{"compound": "Al4 Co1 Mn1", "space_group": "P4/mmm, #123", "method": "r2SCAN", "remark": "another spin order may be lower", "net magnetic moment [μB per formula unit]": 1.51}
{"compound": "Mn1 O6 Si2 Sr1", "space_group": "Imm2, #44", "method": "r2SCAN+U", "total magnetic moment per formula unit [μB]": 0.00}
{"compound": "magnesium bismuthate (Bi2MgO6)", "space_group": "P-31m, #162", "method": "HSE06", "magnetic moment [μB per formula unit]": 0.00}
{"compound": "As2 O6 Sr3", "space_group": "P-1, #2", "method": "r2SCAN", "total spin moment per formula unit [μB]": 0.00}